Computed values

Crystal, Space group, Functional, Result
CoNiSnSi, "P4mm, No. 99", DFT (LDA), cell volume 53.02 Å³; number of atoms in the cell 4
Cd4SbB3O10, Cm, PBE+D3, cell volume 455.2 Å³; number of formula units Z 2
LiMn2Ti3O8, "R3m, No. 160", DFT-r2SCAN, "cell volume (hexagonal axes, Z = 3) 465.4 Å³"
Pb4MnO5, P21/m, r²SCAN+U, cell volume 433.6 Å³; number of formula units Z 2; volume per atom 21.68 Å³
Ac2AuP2O, "C2/m, No. 12", DFT-r2SCAN, cell volume 553.9 Å³; number of atoms in the cell 24; volume per atom 23.08 Å³
CeCoGe, P4/nmm, DFT-r2SCAN, cell volume 117.5 Å³; number of formula units Z 2; volume per atom 19.59 Å³
Sr3CdO4, "Pm-3m, No. 221", DFT-HSE06, cell volume (8 atoms) 128.6 Å³
NiAuSn8, "C222, No. 21", DFT-PBEsol, cell volume 477.8 Å³; number of atoms in the cell 20
RuIr3, "Cmmm, No. 65", PET-OMAD-S (machine-learned potential), cell volume (Z = 2) 110.9 Å³; volume per atom 13.87 Å³
BaCa2Sn3O9, P4/mmm, DFT (LDA), cell volume 196.6 Å³; number of atoms in the cell 15; volume per atom 13.11 Å³
Nb3WS8, Cm, rev-vdW-DF2, cell volume (Z = 2) 454.6 Å³
CaYNiF7, "P21, No. 4", r²SCAN+U, cell volume 995.2 Å³; number of formula units Z 8